Calculated properties

RuFeTaSc (F-43m) by DFT-r2SCAN -> unit cell volume (16 atoms) 242.6 Å³
In2Ga4AsP3BiSb (C2) by optB88-vdW -> cell volume V 644.4 Å³, number of formula units Z 2, volume per atom 26.85 Å³
Al3AsSb2 (Cm) by DFT-PBEsol -> unit cell volume 649.7 Å³, number of formula units Z 4
Nb2W5 (R-3m) by DFT-HSE06 -> unit cell volume (hexagonal axes, Z = 3) 342.2 Å³, volume per atom 16.29 Å³
Cs2VO9S2 (Cc) by r2SCAN+U+rVV10 -> volume of the unit cell (Z = 4) 912.8 Å³
ZrPt (Cmcm) by DFT-HSE06 -> unit cell volume 151.6 Å³, number of atoms in the cell 8
hexagonal FeGe (P6/mmm) by PET-OMat (a learned potential that was trained on PBE), at its own relaxed structure and not DFT's -> unit cell volume (6 atoms) 86.46 Å³, volume per atom 14.41 Å³
Hf2Ru3Sn (P-3m1) by PET-OMat-S (machine-learned potential) -> volume of the unit cell (6 atoms) 101.0 Å³, volume per atom 16.83 Å³
Zn3SSe2 (I-4m2) by DFT-PBEsol -> volume of the conventional unit cell 254.5 Å³, number of atoms in the cell 12, volume per atom 21.21 Å³
Al3Zn2La (C2/m) by DFT-r2SCAN -> unit-cell volume (Z = 4) 466.3 Å³
Al9NbTaTi (Fmm2) by DFT-PBEsol -> conventional cell volume (48 atoms) 749.2 Å³
bismuth oxytelluride (Bi2O2Te) (I4/mmm) by SevenNet-0 (machine-learned potential) -> volume of the unit cell 207.6 Å³, number of formula units Z 2, volume per atom 20.76 Å³
Ru3NiY4 (I4/mmm) by DFT-r2SCAN -> cell volume 311.5 Å³, number of atoms in the cell 16
SiBrF3 (R3m) by rev-vdW-DF2 -> unit-cell volume (hexagonal axes) 344.7 Å³, number of formula units Z 3
Sc5Nb2O12 (C2/m) by DFT-r2SCAN -> unit cell volume (38 atoms) 439.5 Å³
AlGa2In2As5 (I-4m2) by DFT-HSE06 -> cell volume V 500.8 Å³, number of formula units Z 2